Simulation summary

* Fe2Pd3Pt3 (space group Pmmm): r²SCAN resistivity times mean free path along worst axis 11.6 ×10⁻¹⁶ Ω m², spin polarisation of current 51 %
* orthorhombic LaRuSn2 (space group Cmcm): r²SCAN resistivity times mean free path along worst axis 31.2 ×10⁻¹⁶ Ω m²